formula; symmetry; theory; result
copper vanadium oxide CuVO₃; Cm; r2SCAN shifted to the HSE06 gap; "refractive index along the c axis at 589 nm 3.03; n_b(589 nm) 3.44; index of refraction for 589 nm light polarized perpendicular to the bc-plane 4.23"
C₆H₄N₂O₇U; P2₁2₁2₁; r2SCAN+rVV10 shifted to the HSE06 gap; "a-axis refractive index at 589 nm 1.66; n_b(589 nm) 1.86; refractive index along the c axis at 589 nm 1.92"
lithium chromium neptunium selenide Li₃CrNp₂Se₆; C2/m; r2SCAN shifted to the HSE06 gap; "n_b(589 nm) 1.83; refractive index n for 589 nm light polarised nearly normal to the b–c plane 2.53; n at 589 nm along the indicatrix axis 6° from the crystallographic c axis 2.49"
sodium promethium yttrium sulfide Na₄Pm₃YS₈; R-3m; r2SCAN shifted to the HSE06 gap; "ordinary index n_o at 589 nm (E ⊥ c) 2.40; refractive index along the c axis at 589 nm 2.25"
barium calcium bismuth oxide BaCaBi₄O₈; R3m; r2SCAN shifted to the HSE06 gap + spin-orbit coupling; "ordinary index n_o at 589 nm (E ⊥ c) 2.65; refractive index along the c axis at 589 nm 2.80"
UFeH6; C2/m; r2SCAN shifted to the HSE06 gap; "principal refractive index at 589 nm (53° from a) 2.96; n_b(589 nm) 3.01; n at 589 nm along the indicatrix axis 36° from the crystallographic c axis 3.13"
barium lanthanum tantalum oxide Ba₂LaTaO₆; R-3; r2SCAN shifted to the HSE06 gap; "ordinary index n_o at 589 nm (E ⊥ c) 2.06; refractive index along the c axis at 589 nm 2.04"
TcCs₂Br₅Cl; I4mm; r2SCAN+rVV10 shifted to the HSE06 gap; "ordinary index n_o at 589 nm (E ⊥ c) 2.16; refractive index along the c axis at 589 nm 2.08"
C13H20N2O; P-1; r2SCAN+rVV10 shifted to the HSE06 gap; "principal refractive index at 589 nm (32° from a) 1.61; n at 589 nm along the indicatrix axis 29° from the crystallographic c axis 1.74; 589 nm refractive index along an indicatrix axis inclined at 28° to b 1.76"
Na4CP2O7·2H2O; P-4; r2SCAN+rVV10 shifted to the HSE06 gap; "ordinary index n_o at 589 nm (E ⊥ c) 1.55; refractive index along the c axis at 589 nm 1.60"
Ca2AuO2Cl; R-3m; r2SCAN shifted to the HSE06 gap + spin-orbit coupling; "ordinary index n_o at 589 nm (E ⊥ c) 2.12; refractive index along the c axis at 589 nm 2.02"
VSbF₁₀; P-1; r2SCAN+rVV10 shifted to the HSE06 gap; "589 nm refractive index along an indicatrix axis inclined at 38° to b 1.54; principal refractive index at 589 nm (3° from a) 1.58; n at 589 nm along the indicatrix axis 42° from the crystallographic c axis 1.63"
C₁₄H₁₄IN₃O₂; P-1; r2SCAN+rVV10 shifted to the HSE06 gap; "589 nm refractive index along an indicatrix axis inclined at 28° to b 1.71; principal refractive index at 589 nm (36° from a) 1.77; n at 589 nm along the indicatrix axis 22° from the crystallographic c axis 1.99"
Au(O2)Cl; C2/c; r2SCAN+rVV10 shifted to the HSE06 gap; "n_b(589 nm) 2.43; index of refraction for 589 nm light polarized perpendicular to the bc-plane 2.47; refractive index along the c axis at 589 nm 3.81"
GdCeO₂S; P3m1; r2SCAN shifted to the HSE06 gap; "ordinary index n_o at 589 nm (E ⊥ c) 2.25; refractive index along the c axis at 589 nm 2.21"
rubidium barium orthophosphate; Pnma; r2SCAN shifted to the HSE06 gap; "a-axis refractive index at 589 nm 1.69; n_b(589 nm) 1.68; refractive index along the c axis at 589 nm 1.68"
GaZnON; Pmc2₁; r2SCAN shifted to the HSE06 gap; "a-axis refractive index at 589 nm 2.17; n_b(589 nm) 2.20; refractive index along the c axis at 589 nm 2.22"
lithium calcium manganese chloride Li₂CaMnCl₈; P-1; r2SCAN+U+rVV10 shifted to the HSE06 gap; "589 nm refractive index along an indicatrix axis inclined at 53° to b 2.08; n at 589 nm along the indicatrix axis 32° from the crystallographic c axis 2.22; refractive index n for 589 nm light polarised nearly normal to the b–c plane 2.29"
CsAtO3; R3m; r2SCAN shifted to the HSE06 gap + spin-orbit coupling; "ordinary index n_o at 589 nm (E ⊥ c) 2.42; refractive index along the c axis at 589 nm 2.07"
(H3O)K(HSO4)2; P21/c; r2SCAN shifted to the HSE06 gap; "principal refractive index at 589 nm (27° from a) 1.47; n_b(589 nm) 1.51; n at 589 nm along the indicatrix axis 43° from the crystallographic c axis 1.54"
C₁₅H₁₄O₄S; P-1; r2SCAN+rVV10 shifted to the HSE06 gap; "refractive index n for 589 nm light polarised nearly normal to the b–c plane 1.72; n at 589 nm along the indicatrix axis 9° from the crystallographic c axis 1.80; refractive index at 589 nm nearly normal to the ac plane 1.96"
calcium palladium fluoride CaPdF₄; I-4m2; r2SCAN shifted to the HSE06 gap; "ordinary index n_o at 589 nm (E ⊥ c) 1.69; refractive index along the c axis at 589 nm 1.55"
RbNaIrCl6; P312; r2SCAN+rVV10 shifted to the HSE06 gap; "ordinary index n_o at 589 nm (E ⊥ c) 1.79; refractive index along the c axis at 589 nm 2.02"
TlSeO₄; R-3; r2SCAN shifted to the HSE06 gap; "ordinary index n_o at 589 nm (E ⊥ c) 1.92; refractive index along the c axis at 589 nm 1.95"
Ca2CrTaO6; I4/m; r2SCAN+U shifted to the HSE06 gap; "ordinary index n_o at 589 nm (E ⊥ c) 2.11; refractive index along the c axis at 589 nm 2.14"
HgCu₂SiSeS₃; Cm; r2SCAN shifted to the HSE06 gap; "refractive index n for 589 nm light polarised normal to (001) 2.94; n_b(589 nm) 3.05; a-axis refractive index at 589 nm 3.17"
melilite-type CdBa₂Ge₂O₇; -; r2SCAN shifted to the HSE06 gap; "ordinary index n_o at 589 nm (E ⊥ c) 1.76; refractive index along the c axis at 589 nm 1.79"
PaHTeSe; R3m; r2SCAN shifted to the HSE06 gap + spin-orbit coupling; "ordinary index n_o at 589 nm (E ⊥ c) 4.83; refractive index along the c axis at 589 nm 3.81"
LaYTeO6; P-31c; r2SCAN shifted to the HSE06 gap; "ordinary index n_o at 589 nm (E ⊥ c) 1.91; refractive index along the c axis at 589 nm 1.85"
Y₁₀CsC₄I₁₈; P-1; r2SCAN+rVV10 shifted to the HSE06 gap; "n at 589 nm along the indicatrix axis 56° from the crystallographic c axis 2.39; principal refractive index at 589 nm (18° from a) 2.61; n at 589 nm along the indicatrix axis 37° from the crystallographic c axis 2.75"
BiTl₂P₂S₇; C2/c; r2SCAN+rVV10 shifted to the HSE06 gap; "n at 589 nm along the indicatrix axis 50° from the crystallographic c axis 2.71; n_b(589 nm) 2.84; principal refractive index at 589 nm (19° from a) 2.95"
Rb₃BiAs₂O₈; P-3m1; r2SCAN shifted to the HSE06 gap; "ordinary index n_o at 589 nm (E ⊥ c) 1.81; refractive index along the c axis at 589 nm 1.83"